Simulation summary

According to r2SCAN+rVV10, Cs₂NaPbP₂ in Ibam has an enthalpy of formation of -0.42 eV/atom. At the DFT (r2SCAN) level, CsCu₃MnSe₄ in P2₁/m shows an enthalpy of formation of -0.61 eV/atom. At the DFT (r2SCAN) level, Rb₃AuO in P6₃/mmc shows an enthalpy of formation of -0.76 eV/atom. At the PBE+D3 level, palmierite-type Sr₃(PO₄)₂ shows an enthalpy of formation of -2.99 eV/atom. As measured, Sr3(PO4)2 (R-3m) has a formation enthalpy of -4129 kJ/mol (298 K).